LaY4Cu5 (P4/mmm); r²SCAN; interband contribution to ε_2 at 0.5 eV: 53; interband contribution to ε_2 at 0.75 eV: 44; interband contribution to ε_2 at 1 eV: 33; interband contribution to ε_2 at 1.25 eV: 17; interband contribution to ε_2 at 1.5 eV: 8.5; interband contribution to ε_2 at 2 eV: 7.1
Cd2GeSe4 (I-4); r²SCAN+rVV10; atomic volume: 26.4 Å³ per atom
Ba2TeSe2 (I4/mmm), point defect Sb_Se; r²SCAN+rVV10 with HSE06 band edges (remark: further charges may be stable); number of unpaired electrons in the +3 charge state: 0.00; number of unpaired electrons in the +1 charge state: 2; number of unpaired electrons in the 0 charge state: 1; number of unpaired electrons in the -1 charge state: 0.00
Zr3Rh (Cmcm); r²SCAN; stiffness matrix element C11: 156 GPa; stiffness matrix element C12: 88.3 GPa; stiffness matrix element C13: 90.7 GPa; stiffness matrix element C22: 129 GPa; stiffness matrix element C23: 103 GPa; stiffness matrix element C33: 150 GPa
MnCr2AsO8 (Cmmm); HSE06; theoretical spin-resolved band gap (one channel): 2.94 eV
NZP-type CsHf2(PO4)3; r²SCAN; one-dimensional r.m.s. amplitude of vibration of cesium atoms at 298 K: 0.140 Å; one-dimensional r.m.s. amplitude of vibration of hafnium atoms at 298 K: 0.062 Å; one-dimensional r.m.s. amplitude of vibration of phosphorus atoms at 298 K: 0.067 Å; one-dimensional r.m.s. amplitude of vibration of oxygen atoms at 298 K: 0.102 Å
tetraindium triselenide (Pnnm); r²SCAN + SOC (remark: The undoped crystal's own electrons and holes change the coefficient by 10 μV/K or more up to 10¹⁸ per cm³ at 600 K and up to 10¹⁹ at 900 K, and the second set's often at heavier doping and lower temperature too. Those values, of which some even have their sign reversed, hang on the gap, and on giving electrons and holes the same relaxation time. r2SCAN usually makes a gap too narrow. HSE06 gives these bands a gap of 0.59 eV); undoped electrical conductivity over relaxation time along the c axis at 300 K: 0.00026 ×10¹⁸ per Ω m s; undoped electrical conductivity over relaxation time along the c axis at 600 K: 0.038 ×10¹⁸ per Ω m s; undoped electrical conductivity over relaxation time along the c axis at 900 K: 0.28 ×10¹⁸ per Ω m s
mullite-type Al5O6(BO3); B3LYP (remark: without LO-TO splitting); highest Γ-point phonon frequency: 1391 1/cm
crystalline V3NbC4 on amorphous HfO2 with 2 O/nm² between them; r²SCAN with HSE06 band edges (remark: a learned potential made the glass; doubtful); hole injection barrier: 3.117 eV
Sc2Rh4Pd2B (I4/mmm); r²SCAN; scandium 3d density of states at the Fermi energy per eV per scandium atom: 0.22; rhodium 4d density of states at the Fermi energy per eV per rhodium atom: 1.03; palladium 4d density of states at the Fermi energy per eV per palladium atom: 0.55; boron 2p density of states at the Fermi energy per eV per boron atom: 0.15
MgCdHg2S4 (I-42m); PBEsol; lowest zone-center optical phonon frequency (negative if imaginary): 29.39 1/cm
MgCdGe2P3As (P1), under uniaxial strain of +3% in the [010] direction; r²SCAN; theoretical band-gap energy: 1.40 eV
Y3Mg2Pd3In (Amm2); r²SCAN; stiffness matrix element C11: 98.7 GPa; stiffness matrix element C12: 72.2 GPa; stiffness matrix element C13: 74.3 GPa; stiffness matrix element C22: 110 GPa; stiffness matrix element C23: 62.6 GPa; stiffness matrix element C33: 108 GPa
amorphous As23S77; r²SCAN+rVV10 (remark: a learned potential made the glass; this method failed its lab check; its conductivities tend to be low); diffuson thermal conductivity (Allen-Feldman) at 300 K: 0.169 W/m-K; thermal diffusivity at 300 K: 0.122 mm²/s
NaAuSe (Cmcm); r²SCAN; E_form: -0.73 eV per atom
Al6BAs7 (R3m); r²SCAN; lowest zone-center optical phonon frequency (negative if imaginary): 42.97 1/cm; κ_ph(300 K) perpendicular to the c axis: 25.74 W/m-K
In3AlO6 (R-3), point defect N_O, Wyckoff position 18f (0.02, 0.2, 0.4), at the chemical potential limit most favorable to the defect; r²SCAN with HSE06 band edges; defect formation energy of the +3 charge state for E_F at the valence band edge: -0.23 eV; defect formation energy of the +1 charge state for E_F at the valence band edge: 1.84 eV; defect formation energy of the 0 charge state for E_F at the valence band edge: 3.04 eV; defect formation energy of the -1 charge state for E_F at the valence band edge: 5.15 eV
CaPtO3 (P6322); PBEsol; c44: 45.00 GPa; highest Gamma-point phonon wavenumber of the calculated cell: 622.1 1/cm; ν_VRH: 0.312; longitudinal wave velocity of the polycrystalline aggregate: 4.898 km s⁻¹; isotropic aggregate V_S: 2.562 km s⁻¹; Θ_D (elastic): 357.7 K
V2WMn (F-43m); r²SCAN; D(E_F): 0.56 per eV per atom
SrAgIn (Imm2), -2.25% equibiaxial strain in (001); PBEsol; lowest zone-center optical phonon frequency (negative if imaginary): 63.22 1/cm
Ni21InB20 (Pm-3m); r²SCAN; mean onsite force constant of the nickel atoms: 159 N/m; mean onsite force constant of the indium atoms: 43 N/m; mean onsite force constant of the boron atoms: 242 N/m
FeCo6 (I4/mmm); r²SCAN; hyperbolic bandwidth: 0.00 eV; average interband ε₂ between 800 and 2500 nm: 17
ScCu4Si2 (P42/mnm); r²SCAN; Drude plasma energy: 3.9 eV; Fermi-surface rms of the electron group velocity: 0.46 ×10⁶ m/s; spin-summed density of states at the Fermi energy: 0.37 per eV per atom; electron-phonon interaction constant λ_el-ph: 0.34; electron-phonon coupling parameter for transport: 0.34; phonon energy at 50% of the integrated transport EPC strength λ_tr: 20 meV
Rb5Au2I (I4/mcm); r²SCAN; total spin magnetic moment with spin-orbit coupling: 0.78 μB per formula unit